{"compound": "rocksalt TiN", "space_group": "Fm-3m, No. 225", "system": "+2% uniaxial strain along [111]", "experiment": "unstrained TiN (Fm-3m): plasma energy 7 eV", "method": "r²SCAN", "density of states within about 0.2 eV of the Fermi energy [states/eV per atom]": 0.416, "⟨vF⟩ [10⁵ m/s]": 7.134, "direction-averaged Drude plasma frequency [eV]": 7.769, "ab-plane unscreened plasma frequency [eV]": 7.857, "bare c-axis plasma frequency ωp,c [eV]": 7.589, "bulk resistivity × MFP, directional mean [10⁻¹⁶ Ω m²]": 6.046}